ternary skutterudite Rh₂Ge₃Se₃, iodine substitutional on selenium, 18f site at (0.02, 0.19, 0.33), most favorable growth conditions for the defect / r²SCAN with HSE06 band edges / formation energy with Fermi level at valence band top (charge +1): 1.66 eV / formation energy with Fermi level at valence band top (charge 0): 2.60 eV
Sr2ZrO4 (Pbam), La on Sr's site, in the growth that favours it most / r²SCAN with HSE06 band edges (remark: further charges may be stable) / formation energy with Fermi level at valence band top (charge +1): -4.27 eV / formation energy with Fermi level at valence band top (charge 0): 0.33 eV
ordered Mg₀.₇₅Hg₀.₂₅Se (Pmn2₁), native selenium interstitial, in the growth limit that most favours this defect / r²SCAN+rVV10 with HSE06 band edges (remark: further charges may be stable) / formation energy with Fermi level at valence band top (charge +4): 0.42 eV / formation energy with Fermi level at valence band top (charge +3): 0.24 eV / formation energy with Fermi level at valence band top (charge +2): 0.20 eV / formation energy with Fermi level at valence band top (charge +1): 0.71 eV / formation energy with Fermi level at valence band top (charge 0): 1.19 eV / formation energy with Fermi level at valence band top (charge -2): 6.25 eV
ordered GaSb₀.₅P₀.₅ (I4̄2d), silicon substitutional on gallium, in the growth limit that most favours this defect / r²SCAN with HSE06 band edges (remark: further charges may be stable) / formation energy with Fermi level at valence band top (charge +1): -0.06 eV / formation energy with Fermi level at valence band top (charge -1): 2.95 eV / formation energy with Fermi level at valence band top (charge -2): 5.18 eV
Hg2GeO4 (Fddd), Ge on Hg's site, in equilibrium with the phases into which the crystal would decompose / r²SCAN+rVV10 with HSE06 band edges (remark: further charges may be stable) / formation energy with Fermi level at valence band top (charge 0): 2.81 eV
gallium monosulfide (GaS) (R3̄m), vacant sulfur site, in the growth limit that most favours this defect / r²SCAN+rVV10 with HSE06 band edges / formation energy with Fermi level at valence band top (charge +1): 1.76 eV / formation energy with Fermi level at valence band top (charge 0): 1.64 eV / formation energy with Fermi level at valence band top (charge -1): 3.13 eV / formation energy with Fermi level at valence band top (charge -2): 4.85 eV / formation energy with Fermi level at valence band top (charge -3): 7.89 eV
rhombohedral BiI3 (R-3), Se on I's site, in equilibrium with the phases into which the crystal would decompose / r²SCAN+rVV10 with HSE06 band edges / formation energy with Fermi level at valence band top (charge +3): -0.07 eV / formation energy with Fermi level at valence band top (charge +2): 0.70 eV / formation energy with Fermi level at valence band top (charge +1): 1.11 eV / formation energy with Fermi level at valence band top (charge 0): 1.22 eV / formation energy with Fermi level at valence band top (charge -1): 2.24 eV
KNd(SO₄)₂·H₂O (P2₁/c), vacant potassium site, in the growth limit that most favours this defect / r²SCAN with HSE06 band edges (remark: further charges may be stable) / formation energy with Fermi level at valence band top (charge 0): 1.86 eV / formation energy with Fermi level at valence band top (charge -1): 3.59 eV